DFT results

Calculations on AuAsTe2 [P4/mmm, #123] with r2SCAN+rVV10 yield a unit cell volume of 96.72 Å³, a number of formula units Z of 1 and a volume per atom of 24.18 Å³.
Calculations on the Mg-Y-Sc compound MgY2Sc [P4/mmm, #123] with PET-MAD-S 1.6 (machine-learned potential) yield a unit cell volume (4 atoms) of 114.5 Å³ and a volume per atom of 28.62 Å³.
Calculations on the Li-Cu-Cd compound LiCu6Cd [P4/mmm, #123] with AM05 (remark: doubtful: it relaxed to a cell whose proportions differ from the given one's by over 8%) yield a unit cell volume (Z = 1) of 98.46 Å³.
With DFT (PBE), we obtain for Mo [Im-3m, #229] a unit cell volume (2 atoms) of 31.58 Å³.